r²SCAN+rVV10 run on RbAg3Br6 [P1] finished: enthalpy of formation = -0.66 eV per atom
PET-OMAD-S (machine-learned potential) run on tetragonal ordered Hf₀.₇₅Zr₀.₂₅PtPd₂ [I4/mmm] finished: enthalpy of formation = -0.97 eV per atom
r²SCAN+rVV10 run on hexagonal Bi₂GaLa [P6/mmm] finished: enthalpy of formation = -0.69 eV per atom
r2SCAN meta-GGA run on HgBe3S2Te2 [R3m] finished: enthalpy of formation = -0.60 eV per atom